DFT results

Within r2SCAN meta-GGA, BePt6Li [R-3] is found to have a cell volume (hexagonal axes) of 345.6 Å³ and a number of atoms in the cell of 24.
Within PET-OMat-S (machine-learned potential), Al2B4N3P3 [C222] is found to have a cell volume of 248.4 Å³, a number of atoms in the cell of 24 and a volume per atom of 10.35 Å³.
Al9WTa2 [Fmmm] was studied in DFT (PBEsol), where its cell volume equals 744.8 Å³ and its number of formula units Z equals 4.
NiSc2As [Amm2] was studied in r²SCAN+rVV10, where its cell volume equals 139.9 Å³, its number of formula units Z equals 2 and its volume per atom equals 17.49 Å³.
GaTi2 [P63/mmc] was studied in SCAN, where its cell volume equals 95.70 Å³, its number of formula units Z equals 2 and its volume per atom equals 15.95 Å³.
FeMnTi2 [P4/mmm] was studied in DFT-LDA, where its cell volume (4 atoms) equals 48.62 Å³.
InPt4Ni3 [Pmmm] was studied in r2SCAN meta-GGA, where its cell volume (8 atoms) equals 113.5 Å³.
AlS [P63/mmc] was studied in sX-LDA, where its cell volume (8 atoms) equals 168.4 Å³.
Within PET-OMAD-S (machine-learned potential), ordered CaCu2Si0.5Ge0.5 [P-3m1] is found to have a cell volume (8 atoms) of 141.9 Å³.
Within DFT (PBE), GaScYN3 [P3m1] is found to have a cell volume of 72.18 Å³, a number of atoms in the cell of 6 and a volume per atom of 12.03 Å³.
ZrTiC2 [P4/mmm] was studied in r2SCAN meta-GGA, where its cell volume equals 46.92 Å³ and its number of formula units Z equals 1.
AuMo [Pmmn] was studied in rMS-RPBEl, where its cell volume (4 atoms) equals 65.34 Å³.